Al3As2Sb (I-4m2) | PBE+D3 | conventional cell volume (Z = 2) 303.1 Å³
In2Al3As5 (R3m) | PET-OMat-S+D3(BJ) (machine-learned potential) | conventional cell volume (hexagonal axes) 748.5 Å³ | number of formula units Z 3
zinc-blende CrSb (F-43m) | PET-OMat-S (machine-learned potential) | conventional cell volume (8 atoms) 230.1 Å³
ordered Hg0.5Cd0.5Se (P3m1) | Stillinger-Weber (force field) | conventional cell volume (4 atoms) 111.7 Å³
Ba2CaUO6 (P21/c) | r2SCAN | conventional cell volume (20 atoms) 327.6 Å³
Y3IrAl3GeSi (P-6) | r2SCAN | conventional cell volume (Z = 1) 175.6 Å³
CrCo6IrAs24 (P-1) | r2SCAN | conventional cell volume (32 atoms) 571.8 Å³
TaP (I4_1md) | PET-OMAD-S (machine-learned potential) | conventional cell volume (Z = 4) 123.6 Å³
rhombohedral BiAlO3 (R3c) | PBE | conventional cell volume (hexagonal axes, 30 atoms) 344.9 Å³
Sc4ZrAl2 (R-3m) | r2SCAN | conventional cell volume (hexagonal axes, 21 atoms) 455.3 Å³
cubic spinel Zn2SiO4 | PBEsol | conventional cell volume 540.9 Å³ | number of formula units Z 8
Sr2NdRuO6 (Fm-3m) | PBEsol (remark: doubtful) | conventional cell volume (40 atoms) 554.2 Å³
Sc2TaV5Ru8 (I4/mmm) | PET-OMat-S (machine-learned potential) | conventional cell volume (Z = 2) 466.1 Å³
C14 YOs2 | SCAN | conventional cell volume 209.9 Å³ | number of atoms in the cell 12
W7Mo4Tc2Pb (Cmcm) | r²SCAN+rVV10 | conventional cell volume 917.8 Å³ | number of formula units Z 4 | volume per atom 16.39 Å³
AgAlSe2 (P3m1) | r2SCAN | conventional cell volume (Z = 1) 85.49 Å³
antifluorite Na2Se | B3LYP | conventional cell volume 321.1 Å³ | number of formula units Z 4
spinel MgGa2O4 (Fd-3m) | PBE | conventional cell volume (Z = 8) 603.3 Å³
HfZrTi2Te8 (C2/m) | rev-vdW-DF2 | conventional cell volume 675.1 Å³ | number of formula units Z 2
NaAg2TlSe2 (P-3m1) | PET-OMat-S (machine-learned potential) | conventional cell volume 151.7 Å³ | number of formula units Z 1 | volume per atom 25.29 Å³
LaPt2Sn2 (I4/mmm) | r2SCAN | conventional cell volume (Z = 2) 228.3 Å³ | volume per atom 22.83 Å³
low-temperature LiGaSi2O6 clinopyroxene | r2SCAN | conventional cell volume 402.8 Å³ | number of atoms in the cell 40
MnIr3Zn2 (Cmmm) | r2SCAN | conventional cell volume 324.7 Å³ | number of atoms in the cell 24 | volume per atom 13.53 Å³
Pt2Ni (P-3m1) | SOGGA11 | conventional cell volume 42.65 Å³ | number of atoms in the cell 3